r2SCAN+U run on 2H-cesium nickel trifluoride finished: rms displacement at 298 K (Cs, c) = 0.201 Å, rms displacement at 298 K (Cs, perpendicular to c) = 0.136 Å, rms displacement at 298 K (Ni, c) = 0.110 Å, rms displacement at 298 K (Ni, perpendicular to c) = 0.121 Å, rms displacement at 298 K (F, c) = 0.134 Å, rms displacement at 298 K (F, perpendicular to c) = 0.137 Å
DFT-r2SCAN run on BaRh2Si2 (110) [P2_1/c] finished: adsorption energy of whole N2 in r2SCAN = -0.66 eV
DFT-HSE06 run on AgCuZnSiTe4 [I-4], NSP calculation finished: calculated least direct gap = 1.46 eV, density = 5.64 g/cm³
DFT-HSE06 run on TlGa2PaCl8 [P2/m] finished: calculated least direct gap = 2.15 eV, calculated band gap with spin-orbit coupling = 1.97 eV, calculated least direct gap with spin-orbit coupling = 1.98 eV
r2SCAN+U shifted to the HSE06 gap run on CuTi3V2(PO4)6 [P1] finished: calculated onset above band gap = 0.01 eV, onset of direct absorption at 10 per μm = 2.27 eV, direct absorption at 589 nm = 1.3 per μm, efficiency of an ideal solar cell 0.5 μm thick by direct absorption = 22.2 %
DFT-PBEsol run on NbPdCu4 [F-43m], Mn_{Nb}, site fraction 1/4 finished: substitution energy = 0.70 eV
DFT-r2SCAN run on ZrRh2In2 [P-3m1] finished: wavelength (dip in reflectance) = 410 nm, reflectance (dip in reflectance) = 44 %
DFT-r2SCAN run on RbKC2 [Pnma] finished: energy above hull = 186 meV/atom, cohesive energy = 4.05 eV/atom, density = 2.43 g/cm³
DFT-r2SCAN run on MoAl5 on 6H-SiC(0001) finished: interface energy = 1.71 J/m²
r2SCAN+rVV10 run on amorphous Si74H20N6 at 2.265 g/cm³ (remark: a learned potential made the glass; this method failed its lab check; its conductivities tend to be low) finished: Allen-Feldman thermal conductivity at 300 K = 0.627 W/(m K), thermal diffusivity at 300 K = 0.351 mm²/s
PET-OMat-S (machine-learned potential) run on GaAl2Sb3 [I-4m2], at 1.5 GPa finished: lowest optical phonon at the zone centre (negative if imaginary) = 57.02 cm⁻¹, mean lattice thermal conductivity at 300 K = 30.80 W/(m K), lattice thermal conductivity across the c axis at 300 K = 33.28 W/(m K), mean lattice thermal conductivity at 300 K with a single isotope of each element = 31.35 W/(m K)
DFT-r2SCAN run on Ba8Sr2Ca [C2/m] (remark: metallic, and in good metals electrons carry most of the heat) finished: bulk over shear modulus = 1.45, longitudinal sound speed = 2.37 km/s, transverse sound speed = 1.42 km/s, mean sound speed = 1.57 km/s, Debye temperature = 118 K, minimum lattice thermal conductivity = 0.19 W/(m K)
r2SCAN+rVV10 run on 28.2Bi2O3–71.8TeO2 glass (mol%) (remark: a learned potential made the glass) finished: harmonic heat capacity (100 K) = 0.157 J/(g K), harmonic heat capacity (150 K) = 0.209 J/(g K), harmonic heat capacity (200 K) = 0.246 J/(g K), harmonic heat capacity (250 K) = 0.273 J/(g K), harmonic heat capacity (300 K) = 0.293 J/(g K), harmonic heat capacity (400 K) = 0.317 J/(g K)
PET-OMat-S (machine-learned potential) run on Zr2NbRh2 [Immm] (remark: without LO-TO splitting) finished: top optical phonon = 243 cm-1
r2SCAN with HSE06 band edges run on BeGeAs2 [I-42d], As on Ge's site finished: unpaired electrons (charge +1) = 0.00, unpaired electrons (charge 0) = 1
DFT-r2SCAN run on Hf6RhSe2 [P-62m] finished: reflectance (450 nm) = 53 %, reflectance (550 nm) = 55 %, reflectance (633 nm) = 61 %, reflectance (650 nm) = 62 %
DFT-r2SCAN run on Cs2NaAl3F12 [R-3m] finished: energy above hull = 0.0 meV/atom, cohesive energy = 4.99 eV/atom, density = 3.82 g/cm³
DFT-r2SCAN run on FeCo [R-3m], (02-21) surface finished: work function = 4.57 eV
r2SCAN with HSE06 band edges run on ZnBe2Se3 [Cc], H_{i}, under the most favorable growth conditions for the defect finished: formation energy with Fermi level in mid gap = 2.36 eV
DFT-r2SCAN run on CoPt5 [C2/m] finished: states at Fermi level with spin-orbit coupling = 0.78 per eV per atom, cohesive energy with spin-orbit coupling = 5.14 eV/atom
DFT-HSE06 run on LaZnSnH [P3m1] finished: net moment = 0.00 μB/atom
DFT-r2SCAN run on SrMgIrO6 [P312] finished: permittivity at 633 nm (ε1) = 9.5, permittivity at 633 nm (ε2) = 12
HSEsol run on V4Pd (100) [Fmmm], thickness t = 10.7 Å finished: calculated band gap = 0.00 eV
DFT-r2SCAN run on YZnAsO [R-3m] (remark: doubtful) finished: mean electron mass = 0.36 m_e